1. C5FeO5 [C2/c], at 2 GPa: r2SCAN+D3(BJ) (remark: doubtful) direction-averaged hole mass mh (harmonic mean) 5.458 m_e
2. carbon diselenide [P42/mnm], +1.5% shear, axes [110] and [001]: r2SCAN+D3(BJ) (remark: doubtful) direction-averaged hole mass mh (harmonic mean) 1.186 m_e
3. BaCa2I8Sr [Immm]: r²SCAN direction-averaged hole mass mh (harmonic mean) 1.517 m_e, highest zone-center phonon frequency of the computed cell 179.6 cm⁻¹, energy of mixing ΔE_mix (reference states: SrCaI4 and BaCaI4, both in space group Cmmm) 1.816 meV per atom
4. CdIn4O8Zn [F-43m]: r²SCAN (remark: doubtful) direction-averaged hole mass mh (harmonic mean) 2.893 m_e
5. gadolinium indate [P-3m1], m/n superlattice, m = 2, n = 2: r²SCAN direction-averaged hole mass mh (harmonic mean) 0.813 m_e, largest local magnetic moment (spin contribution) 6.747 Bohr magnetons
6. CdSTe4Zn4 [Imm2]: AM05 direction-averaged hole mass mh (harmonic mean) 0.191 m_e
7. strontium nickel niobate [P-3m1]: r2SCAN-L direction-averaged hole mass mh (harmonic mean) 1.114 m_e, largest local magnetic moment (spin contribution) 1.613 Bohr magnetons
8. C10H10O4Se2 [P-1], on the lattice of C10H10O4S2: MVS direction-averaged hole mass mh (harmonic mean) 1.290 m_e
9. Cl6Na3Sc [R3]: SCAN (remark: doubtful) direction-averaged hole mass mh (harmonic mean) 5.143 m_e
10. Pb3S2BrCl [Cm]: AM05 direction-averaged hole mass mh (harmonic mean) 0.377 m_e
11. AlGaS2Te [Pmm2], +1.5% shear, axes [100] and [001]: r2SCAN+rVV10 direction-averaged hole mass mh (harmonic mean) 1.950 m_e
12. ClPSe [R3m]: MGGAC direction-averaged hole mass mh (harmonic mean) 0.960 m_e